DFT results

## CuAu-ordered In0.5Al0.5As (P-4m2, tetragonal)
r²SCAN + SOC results
S (undoped, 600 K): -671 μV/K
S (undoped, 900 K): -433 μV/K